Calculated properties

According to HSE, Sr2SiP4 (No. 122) has a computed electronic band gap of 1.5 eV.
At the GGA-PBEsol level, CsSn2 (P-3m1) shows a ρ(300 K) for 8 nm × 8 nm wire of 106.2 μΩ-cm.
At the HSEsol level, rubidium sodium arsenide (RbNa5As2) (No. 71) shows a computed electronic band gap of 0.3 eV.
At the MACE-MPA-0+D3(BJ) (machine-learned potential) level, a freestanding sheet of Al2TeSe (No. 160) (4L) shows a cleavage energy of 0.3 J/m2.
At the GGA-PBE level, alpha-BiB3O6 (No. 5) (ε_biax = +1.5% in the (100) plane) shows a computed lowest direct bandgap of 4.193 eV.
According to GGA-PBE, cubic CoSe2 (No. 205) has a computed electronic band gap of 0.0 eV. In the lab, CoSe2 (Pa-3) shows a band gap of 0 eV (pyrite, a metal, no gap).
According to r2SCAN+rVV10, barium iodide (BaI2) (No. 164) has a net magnetic moment μ of 0.0 μ_B/atom.
According to r2SCAN+rVV10, PoOI2 (No. 11) has a net magnetic moment μ of 0.0 μ_B/atom.
According to r²SCAN, Li2Si2O5 (Pbcn) has a shear modulus of elasticity of 51 GPa and a Young's modulus of 125 GPa. Experiment gives Li2Si2O5 (amorphous) a shear modulus of 30 GPa and a Young's modulus of 81.1 GPa.
At the HSE level, NaLiAs2Se4 (No. 7) shows a computed electronic band gap of 1.5 eV.
At the r²SCAN level, lanthanum osmium boride (LaOs2B2) (No. 139) shows a D_calc of 10.93 g/cm3, a signed distance to the hull of all other phases (positive above) of 86 meV atom⁻¹, a cohesive energy Ec of 6.94 eV per atom and a DOS at EF of 0.48 per eV per atom.
At the DD-r2SCANH with spin-orbit coupling level, K3AgO2 (R-3c) shows a computed electronic band gap of 5.0 eV.
According to r²SCAN, zirconium niobium oxide (ZrNb3O6) (No. 148) (spin polarization neglected) has an E_f of -2.9 eV per atom.
According to r²SCAN, NbS (P4/nmm) has a net magnetic moment μ of 0.0 μ_B/atom.
At the r2SCAN+D3(BJ)-ATM+SOC level, a (110) slab of Pt-Ag-Cu-Zn compound PtAgCuZn (No. 25) (slab thickness = 8.9 Å) (remark: doubtful: the k-mesh, or the interpolation on it, may be too coarse) shows a WF of 4.8 eV.
According to r²SCAN, zirconium titanium sulfide (ZrTi3S8) (No. 21) (ε_biax = -1.5% in the (001) plane) has a DOS within ~0.4 eV of EF of 0.141 states/eV per atom, a strain energy of 2.861 meV atom⁻¹ and a ⟨σ∥⟩ (tension positive) of -1.316 GPa.